## Ag2CdSiSe2S2 in Fmm2, electrons
HSE06 with spin–orbit coupling results
Seebeck coefficient at 900 K (doping 1e+18 per cm³): -424 μV/K
Seebeck coefficient at 900 K (doping 1e+19 per cm³): -232 μV/K
Seebeck coefficient at 900 K (doping 1e+20 per cm³): -85 μV/K

## NH6PO4 in I-42d, electrons
r²SCAN with spin–orbit coupling results
Seebeck coefficient at 900 K (doping 1e+18 per cm³): -551 μV/K
Seebeck coefficient at 900 K (doping 1e+19 per cm³): -354 μV/K
Seebeck coefficient at 900 K (doping 1e+20 per cm³): -169 μV/K